First-principles data

Q: What does HSE06 hybrid DFT give for MgCdSSe (Cm)?
A: The shortest nearest-neighbor distance is 2.460 angstrom.

Q: What does r2SCAN meta-GGA give for Zr2Ti2N3 (C2/m)?
A: The shortest nearest-neighbor distance is 2.063 angstrom.